DFT results

crystal; space group; system; method; remark; result
fayalite (Fe2SiO4); -; -; HSE; -; calculated band gap 3.12 eV
(110)-oriented Ta2AuAl surface; P4mm; 8.0 Å film; TASK; -; work function 4.17 eV
Bi7Ta3O18; C2/m; -; r²SCAN; -; net moment 0.00 μB per atom
(001)-oriented Nb2Mo surface; I4/mmm; -; r²SCAN; -; work function 3.77 eV
Na4FeO3; Cc; -; r²SCAN+U; -; isochoric specific heat at 298 K 0.874 J/(g K)
Co4Pd3Ir; Immm; -; MACE-MPA-0 (machine-learned potential); without LO-TO splitting; top optical phonon 209 cm⁻¹
MnPS3; R-3; -; r²SCAN+rVV10; -; "electrons per atom (filled shells, Mn 3d) 5.3; band centre from the valence band top (filled shells, Mn 3d) -2.60 eV; electrons per atom (filled shells, P 3p) 2.9; electrons per atom (filled shells, S 3p) 4.6; band centre from the valence band top (filled shells, S 3p) -3.08 eV"
MgCd2Cl6; C2/m; -; TASK; -; hole mass (harmonic mean over directions) 2.084 m_e